Within r²SCAN, Pd5InSi in P4/mmm is found to have a net moment per formula unit of 0.00 μB.
Within r²SCAN, Pt5Al2 in #72 is found to have a net moment per formula unit of 0.00 μB.